Computed values

NiSnO$_3$ (nickel stannate) (R$\bar{3}$), -2.25% [11$\bar{2}$0] uniaxial strain
functional: DFT (r2SCAN)
minimum optical phonon frequency ω$_{min}$ at the Γ point (imaginary modes negative): 148.0 1/cm

Y2MgZn6 (P-3m1)
functional: DFT (r2SCAN)
imaginary part of the dielectric constant due to interband transitions at 3 eV: 10
imaginary part of the dielectric constant due to interband transitions at 5 eV: 6.0

CSiTi$_2$ MAX phase, neutral C-on-Si antisite, 32-atom supercell, referenced to the pure elements
functional: PET-OMat-S (machine-learned potential)
defect formation enthalpy ΔH$_f$: 2.71 eV

WTeSe (P-6m2), at 300 K
functional: r2SCAN+rVV10
lattice contribution to the thermal conductivity: 23 W/(m·K)
lattice thermal conductivity κ$_l$ in the absence of isotopic disorder: 24 W/(m·K)
phonon thermal conductivity for a grain size of 100 nm: 11 W/(m·K)
phonon thermal diffusivity D$_{ph}$: 14 mm²/s
isochoric heat capacity Cv: 1.70 MJ/(m³ K)
heat-capacity-weighted anharmonic linewidth-to-frequency ratio in percent: 0.28

Ba$_3$O$_7$Sr$_4$ (Immm), temperature: 300 K
functional: DFT (r2SCAN)
cubic anharmonic force as a percentage of the harmonic force at classical thermal displacements: 17
percentage contribution of four-phonon processes to the scattering of heat-carrying phonons: 16
percentage of κ$_{lat}$ carried by phonon coherences: 21

MoTa$_2$Ti$_2$ (C2/m)
functional: DFT (r2SCAN)
bare plasma frequency ω$_{pl}$: 4.73 eV
square root of the mean-square Fermi velocity: 3.68 ×10⁵ m/s
interconnect figure of merit ρλ: 8.60 ×10⁻¹⁶ Ω m²
minimum unscreened plasma frequency: 3.84 eV
Drude plasma energy (maximum over directions): 5.93 eV
ρ$_{0λ}$ along the best axis: 5.36 ×10⁻¹⁶ Ω m²

YMnC2 (Cmcm, orthorhombic)
functional: DFT (r2SCAN)
r2SCAN work of adhesion to Al(111): 0.99 J/m²
interface energy γ$_{int}$ with the (111) face of aluminum from r²SCAN: 1.40 J/m²
ratio of work of adhesion to work of cohesion for the interface with Al(111) (DFT-r2SCAN): 0.523

CoO$_6$Sr$_2$Ta (Fm$\bar{3}$m), (111) face, top layer half a layer of Co, then SrO$_3$
functional: r2SCAN+U
energy of filled surface states above the top of the valence band: 0.11 eV
surface LUMO depth below the bulk conduction band minimum: 0.91 eV
direction-averaged surface stress (tensile positive): -2.2 N/m

CuMg9O10 (C2/m)
functional: r2SCAN+U
formation energy per atom: -2.80 eV per atom

I$_8$Mn$_2$Pt (C2/m)
functional: r2SCAN+U+rVV10
formation energy per atom: -0.47 eV per atom

Ag$_3$AlZn$_{12}$ (P4/mmm)
functional: DFT (r2SCAN)
unscreened intraband plasma energy: 8.50 eV
unscreened plasma energy (minimum over polarisation directions): 7.74 eV
lowest plasmon energy ħω_pl: 11.55 eV
−ε′/ε″ (633 nm): 2.4
solar absorptance of an opaque sample: 13 %
visible light transmission (VLT) through a 10 nm film: 21 %

C$_9$H$_8$N$_2$O$_7$ (Fdd2)
functional: r2SCAN+rVV10
mean Bader basin volume V$_{Bader}$ of C: 6.7 Å3
mean Bader basin volume V$_{Bader}$ of H: 5.8 Å3
mean Bader basin volume V$_{Bader}$ of O: 16.0 Å3
mean Bader basin volume V$_{Bader}$ of N: 9.9 Å3

HfO$_8$PbV$_2$ (P$\bar{3}$m1)
functional: DFT (r2SCAN)
energy separation ΔE to the next valence band: 0.06 eV

BaO$_6$RhSb (P312)
functional: LDA+SOC
largest atomic spin magnetic moment: 0.985 μ_B
highest atom-resolved orbital moment m$_L$ in absolute value: 0.032 μ_B

MgCd4O5 (I4/m), (001) surface, 9.2 Å film
functional: MACE-MPA-0 (machine-learned potential)
surface energy σ: 0.54 J/m²

IrMnO$_4$ (I4$_1$md)
functional: r2SCAN+U
interband ε$_2$ averaged over 800–2500 nm: 14

C6H13CdNO9 (P2_1)
functional: r2SCAN+rVV10
2p orbital population per N atom (occupied states): 4.2
DOS-weighted average of E − E$_{VBM}$ over occupied N 2p states: -6.99 eV
1s orbital population per H atom (occupied states): 0.5
DOS-weighted average of E − E$_{VBM}$ over occupied H 1s states: -6.10 eV
4d orbital population per Cd atom (occupied states): 10
DOS-weighted average of E − E$_{VBM}$ over occupied Cd 4d states: -5.77 eV

Ag$_3$Cu$_3$P$_2$S$_8$ (P1), Ho dopant on an Ag site, Wyck. 1a, frac. coords. 0.48 0.3 0.49
functional: r2SCAN with HSE06 band edges
no-phonon line energy for electron trapping by the defect in charge state +2: 1.19 eV
reorganisation energy λ for electron capture by a centre of charge +2: 0.34 eV
avg. phonon energy (e⁻ capture at q = +2): 21 meV
S (Huang–Rhys, lower bound) for e⁻ capture at q = +2: 16.3
classical barrier for nonradiative electron capture in the +2 charge state: 0.53 eV
emission peak energy for radiative electron capture in charge state +2: 0.85 eV

GeSe (germanium selenide) (R$\bar{3}$m)
functional: r2SCAN with spin–orbit coupling
remark: The undoped crystal's own electrons and holes change the coefficient by 10 μV/K or more up to 10¹⁹ per cm³ at 300 K, up to 10²⁰ at 600 K and up to 10²⁰ at 900 K, and the second set's often at heavier doping and lower temperature too. Those values, of which some even have their sign reversed, hang on the gap, and on giving electrons and holes the same relaxation time. r2SCAN usually makes a gap too narrow. HSE06 gives these bands a gap of 0.23 eV
intrinsic S$_{aa}$(300 K): -191 uV/K
intrinsic S$_{aa}$(600 K): -116 uV/K
intrinsic S$_{aa}$(900 K): -90 uV/K
undoped c-axis Seebeck coefficient at room temperature: -8 uV/K
undoped c-axis Seebeck coefficient at 600 K: -26 uV/K
undoped c-axis Seebeck coefficient at 900 K: -34 uV/K

Bi$_6$SiTe$_{10}$ (R$\bar{3}$m), Te monovacancy, Wyckoff 6c, x = 0, y = 0, z = 0.18, in the chemical potential limit that most favors the defect
functional: r2SCAN+rVV10 with HSE06 band edges
remark: further charges may be stable; By its imaginary polar vibration the perfect crystal would distort at 0 K, and these numbers are for the undistorted form
formation energy (charge +2, Fermi level at VBM): 0.94 eV
formation energy (charge +1, Fermi level at VBM): 1.12 eV
formation energy (charge 0, Fermi level at VBM): 1.33 eV
formation energy (charge -2, Fermi level at VBM): 2.82 eV

orthorhombic yttrium orthoaluminate, Al self-interstitial
functional: DD-RSH-CAM
remark: further charges may be stable
(3+/2+) charge transition level above the VBM: 5.79 eV
(3+/2+) charge transition level below the CBM: 3.15 eV
(2+/1+) charge transition level above the VBM: 5.83 eV
(2+/1+) charge transition level below the CBM: 3.10 eV

F$_5$MgPu (C2/c)
functional: r2SCAN+U
magnetization M: 0.00 μ_B/atom

NiCoCm$_2$O$_6$ (R$\bar{3}$)
functional: r2SCAN+U
formation energy per atom: -2.38 eV per atom

Al$_2$NP (Cm), (010) face, 3.5 Å slab
functional: DFT (PBEsol)
surface ionization energy: 6.00 eV